First-principles data

Ag$_2$Zn$_3$F$_8$ in C2/m, point defect H$_{\mathrm{i}}$, in the growth regime where the defect forms most readily
functional: r2SCAN with HSE06 band edges
formation energy (E$_F$ = E$_g$/2): 1.03 eV